Simulation summary

PBEsol+DMFT gives Cr6O in P-31m an electronic specific heat coefficient Cel/T of 25.200 mJ/(mol K²).
PBEsol+DMFT gives the (100) surface of Ni3Cu4 in C2/m (5.4 Å film) an electronic specific heat coefficient Cel/T of 144.20 mJ/(mol K²).
r2SCAN gives LiCa3OsO6 in R-3c a vibrational entropy S_vib at T = 50 K of 11 J/(mol K), a vibrational entropy S_vib at T = 100 K of 51 J/(mol K), a vibrational entropy S_vib at T = 200 K of 146 J/(mol K), a vibrational entropy S_vib at T = 298 K of 227 J/(mol K), a vibrational entropy S_vib at T = 600 K of 396 J/(mol K) and a vibrational entropy S_vib at T = 1000 K of 531 J/(mol K).
PBEsol+DMFT gives the (100) surface plane of lanthanum cobalt phosphide oxide (LaCoPO) in P4/nmm (film 3.9 angstroms in thickness) an electronic specific heat coefficient Cel/T of 2.812 mJ/(mol K²).
r2SCAN gives VMnRu in I4mm an energy above the convex hull of 23 meV per atom, a cohesive energy of the solid of 4.99 eV atom⁻¹, a density of states at the Fermi level of 0.96 per eV per atom, a bare Sommerfeld coefficient of 6.78 mJ/(mol K²) and a density of 8.37 g/cm3.
r²SCAN+rVV10 predicts that Cu3I4 in P-43m has an energy above the convex hull of 0.0 meV per atom, a cohesive energy of the solid of 2.82 eV atom⁻¹, a density of states at the Fermi level of 0.64 per eV per atom, a bare Sommerfeld coefficient of 10.50 mJ/(mol K²), a density of 5.69 g/cm3 and an E_form (SOC) of -0.210 eV atom⁻¹.
r2SCAN gives CoS2 in Pa-3 an energy above the convex hull of 0.0 meV per atom, a cohesive energy of the solid of 4.01 eV atom⁻¹, a density of states at the Fermi level of 0.32 per eV per atom, a bare Sommerfeld coefficient of 2.25 mJ/(mol K²) and a density of 4.84 g/cm3. In the lab, it shows a Sommerfeld coefficient of 21.6 mJ/(mol K²) (single crystal) and a density of 4.8213 g/cm³ (cattierite, X-ray density).
r2SCAN gives Al2SiO in I-42d an energy above the convex hull of 430 meV per atom, a cohesive energy of the solid of 4.62 eV atom⁻¹, a density of states at the Fermi level of 0.05 per eV per atom, a bare Sommerfeld coefficient of 0.48 mJ/(mol K²) and a density of 2.63 g/cm3.
r²SCAN+rVV10 predicts that Ba3SiS5 in Pnma has a vibrational entropy S_vib at T = 50 K of 41.4 J/(mol K), a vibrational entropy S_vib at T = 100 K of 115.2 J/(mol K), a vibrational entropy S_vib at T = 200 K of 228.6 J/(mol K), a vibrational entropy S_vib at T = 298 K of 306.9 J/(mol K), a vibrational entropy S_vib at T = 600 K of 455.4 J/(mol K) and a vibrational entropy S_vib at T = 1000 K of 567.9 J/(mol K).
r2SCAN gives TaNi6Al in P4/mmm an energy above the convex hull of 0.0 meV per atom, a cohesive energy of the solid of 5.35 eV atom⁻¹, a density of states at the Fermi level of 0.13 per eV per atom, a bare Sommerfeld coefficient of 2.48 mJ/(mol K²), a density of 10.15 g/cm3 and an E_form (SOC) of -0.415 eV atom⁻¹.
r²SCAN+rVV10 predicts that amorphous Ge26Te24Se50 (remark: a learned potential made the glass) has a S_vib(300 K) of 5.11 k_B per atom and an E_ZPE of 25.8 meV per atom.
r²SCAN+rVV10 predicts that amorphous (TiO2)0.743(Ta2O5)0.138(Sc2O3)0.06(ZrO2)0.06 (remark: a learned potential made the glass) has a S_vib(300 K) of 2.15 k_B per atom and an E_ZPE of 73.6 meV per atom.
PBEsol+DMFT predicts that Fe2CoMn3 in P2/m (remark: not the ground state) has an electronic specific heat coefficient Cel/T of 39.078 mJ/(mol K²).
r2SCAN gives La4RuRh2 in C2/m an energy above the convex hull of 38 meV per atom, a cohesive energy of the solid of 5.26 eV atom⁻¹, a density of states at the Fermi level of 0.50 per eV per atom, a bare Sommerfeld coefficient of 8.26 mJ/(mol K²) and a density of 7.97 g/cm3.
r²SCAN+rVV10 gives amorphous (SiO2)0.773(Al2O3)0.166(B2O3)0.061 (remark: a learned potential made the glass) a S_vib(300 K) of 1.68 k_B per atom and an E_ZPE of 104 meV per atom.
r²SCAN+rVV10 predicts that amorphous Hf0.8Si0.2O0.839N0.774 (remark: a learned potential made the glass) has a S_vib(300 K) of 2.31 k_B per atom and an E_ZPE of 75.6 meV per atom.
r2SCAN gives Sc6PdP2S3 in C2/m an energy above the convex hull of 75 meV per atom, a cohesive energy of the solid of 5.40 eV atom⁻¹, a density of states at the Fermi level of 0.44 per eV per atom, a bare Sommerfeld coefficient of 12.5 mJ/(mol K²) and a density of 4.01 g/cm3.
r2SCAN gives La6Rh3Pd in P21/m an energy above the convex hull of 21 meV per atom, a cohesive energy of the solid of 5.08 eV atom⁻¹, a density of states at the Fermi level of 0.76 per eV per atom, a bare Sommerfeld coefficient of 17.8 mJ/(mol K²) and a density of 7.10 g/cm3.
PET-OMAD-S (machine-learned potential) gives Mg4SiGe in R-3m an absolute entropy at 298.15 K of 168.90 J/(mol K).
PBEsol+DMFT gives ZrCo2Ge3 in I4/mmm an electronic specific heat coefficient Cel/T of 8.214 mJ/(mol K²).
r²SCAN+DMFT at 600 K with a fixed double counting predicts that TbCoIn2 in Pmma (double counting: fixed, bands: r2scan, kelvin: 600) (remark: 4f levels left out) has a relative DMFT spectral weight of the magnetic ions at the poorer gap edge (taken as 0 for no gap or a gap set by a wide band) of 0.00 % and an electronic heat capacity coefficient by DMFT of 22.4 mJ/(mol K²).
PBEsol+DMFT predicts that the (010) surface plane of Ni5Si in Cmmm (film 10.2 angstroms in thickness) has an electronic specific heat coefficient Cel/T of 45.036 mJ/(mol K²).
PBEsol gives scheelite-type yttrium vanadate (YVO4) a direction-averaged CLTE at 300 K of 6.524 10⁻⁶/K, a Grüneisen coefficient at a temperature of 300 K of 1.129, a heat capacity at 300 K under constant pressure of 112.26 J/(mol K) and an absolute entropy at 298.15 K of 109.32 J/(mol K). In experiments on YVO4 (I41/amd), the linear thermal expansion coefficient is 7.3 10⁻⁶/K. In experiments on YVO4 (zircon, I41/amd), the heat capacity is 115 J/(mol K) (298 K).
r2SCAN predicts that LiPdCd2 in Fm-3m has an energy above the convex hull of 0.0 meV per atom, a cohesive energy of the solid of 2.37 eV atom⁻¹, a density of states at the Fermi level of 0.32 per eV per atom, a bare Sommerfeld coefficient of 3.00 mJ/(mol K²) and a density of 8.24 g/cm3.
r2SCAN gives WMnPt4 in P4/mmm an energy above the convex hull of 43 meV per atom, a cohesive energy of the solid of 6.08 eV atom⁻¹, a density of states at the Fermi level of 0.50 per eV per atom, a bare Sommerfeld coefficient of 7.14 mJ/(mol K²), a density of 18.71 g/cm3 and an E_form (SOC) of -0.405 eV atom⁻¹.
r²SCAN+rVV10 gives Y8As3TeSe4 in R-3m an energy above the convex hull of 22 meV per atom, a cohesive energy of the solid of 5.52 eV atom⁻¹, a density of states at the Fermi level of 0.30 per eV per atom, a bare Sommerfeld coefficient of 11.2 mJ/(mol K²), a density of 5.80 g/cm3 and an E_form (SOC) of -1.944 eV atom⁻¹.
r²SCAN+rVV10 predicts that amorphous Al80Ca20 oxynitride with 41% N (remark: a learned potential made the glass) has a S_vib(300 K) of 1.72 k_B per atom and an E_ZPE of 86.3 meV per atom.
PBEsol+DMFT gives LaMo2Si2C in P4/mmm (ε_[110] = +1.6%, uniaxial) an electronic specific heat coefficient Cel/T of 7.716 mJ/(mol K²).
r2SCAN predicts that Na2SrMg(PO4)2 in C2/c has a vibrational entropy S_vib at T = 50 K of 17 J/(mol K), a vibrational entropy S_vib at T = 100 K of 70 J/(mol K), a vibrational entropy S_vib at T = 200 K of 179 J/(mol K), a vibrational entropy S_vib at T = 298 K of 269 J/(mol K), a vibrational entropy S_vib at T = 600 K of 465 J/(mol K) and a vibrational entropy S_vib at T = 1000 K of 630 J/(mol K).
r2SCAN predicts that Cu10Sn3 with 3 of 6 Sn atoms replaced by Sb has a relative volume change upon formation from the pure elements of -9.79 %, a heat of formation of 0.0619 eV/atom and a signed distance to the convex hull of competing phases (negative if stable) of 0.0739 eV/atom.
r2SCAN gives Y3Rh8Sn in R3m an energy above the convex hull of 45 meV per atom, a cohesive energy of the solid of 5.56 eV atom⁻¹, a density of states at the Fermi level of 0.71 per eV per atom, a bare Sommerfeld coefficient of 20.0 mJ/(mol K²), a density of 9.65 g/cm3 and an E_form (SOC) of -0.633 eV atom⁻¹.
r2SCAN predicts that amorphous Co86Zr8B6 (remark: a learned potential made the glass) has a S_vib(300 K) of 3.52 k_B per atom and an E_ZPE of 38.8 meV per atom.